Compound	Symmetry	System	Functional	Result
Ta3W2Mo3	R-3m	niobium dopant on a tantalum site, substitution level 1/12	r2SCAN	unit cell dimension a 9.069 Å; cell parameter along the c axis 5.535 Å; doped-site bond distance d_avg, averaged over the 8 nearest neighbours 2.771 Å; relative change in volume per atom 0.018 %
Cu2Te3	Pmma	(010) slab	r2SCAN	surface energy per unit area 0.21 J/m2